At the r²SCAN level, 3C-SiC in F-43m shows a volume of the unit cell (Z = 4) of 82.67 Å³ and a volume per atom of 10.33 Å³. At the rSCAN level, CrAl in Pm-3m (remark: not the ground state) shows a volume of the unit cell of 27.90 Å³, a number of atoms in the cell of 2 and a volume per atom of 13.95 Å³. At the LDA level, antifluorite Na2O shows a volume of the unit cell (12 atoms) of 159.8 Å³ and a volume per atom of 13.31 Å³. At the r²SCAN level, NaLi2Rh3S6 in R-3 shows a volume of the unit cell (hexagonal axes, Z = 3) of 595.4 Å³ and a volume per atom of 16.54 Å³. According to r²SCAN, Zr2TiN in P6_3/mmc has a volume of the unit cell of 134.6 Å³ and a number of atoms in the cell of 8. According to PET-OMAD-S (machine-learned potential), NiSi in C2/m has a volume of the unit cell (16 atoms) of 189.1 Å³. At the r2SCAN+rVV10 level, K2PdSe2 in C2/m shows a volume of the unit cell (10 atoms) of 282.0 Å³ and a volume per atom of 28.20 Å³. At the r²SCAN level, TiMoCo4 in F-43m shows a volume of the unit cell of 282.7 Å³ and a number of atoms in the cell of 24.